Simulation summary

Magnéli phase V8O15 by HSE06 => maximum magnitude of the atomic-sphere moment μ(V) 1.41 μB
monoclinic In7GaO12 [C2/c, No. 15], N-on-O substitution (N_O), frac. coords [0.1, 0.13, 0.74], Wyckoff symbol 8f by HSE06 => (2+/3+) defect level above the top of the valence band 1.25 eV, (2+/3+) defect level below the bottom of the conduction band 1.41 eV, acceptor ionization energy (−/0) 1.81 eV, (−/0) defect level below the bottom of the conduction band 0.85 eV
cubic NiZr2S4 [Fd-3m, No. 227] by r2SCAN => volume-normalized absorption cross section of a small nanosphere in water (400–700 nm) 20 μm²/μm³, volume-normalized absorption cross section of a small nanosphere in water (700–1350 nm) 7.7 μm²/μm³
amorphous SiO2/largely crystalline HfO2 with a mixed oxide layer of 50% B and 50% Ca at 10.9×10¹⁴ cations/cm² by r2SCAN with HSE06's opening (remark: a learned potential made the glass; this method failed its lab check) => theoretical energy gap of the slab 4.919 eV
rhombohedral C12H24INaO6 [R-3, No. 148], (01-12) face, terminated by 2 H (out of H3C), with H (out of H2C2O), C, C (out of HC), H and NaO2I beneath, from the bulk band edges by HSE06 => conduction band minimum below the vacuum level -0.45 eV
tetragonal Al3As2Sb [I-4m2, No. 119], (110) in-plane biaxial strain of +1.5% by LDA => theoretical band gap 0.98 eV
tetragonal Ag2MgGeO4 [I-4, No. 82] by r2SCAN => electron Fröhlich parameter αe 1.52, electron-polaron binding energy Eb 63 meV, polaron-renormalized electron effective mass 0.41 mₑ, hole–LO-phonon Fröhlich coupling αh 5.74, mean polar LO phonon energy 41 meV
trigonal ThHf2O6 [P-31m, No. 162] by PBE0 => formation energy -3.69 eV atom⁻¹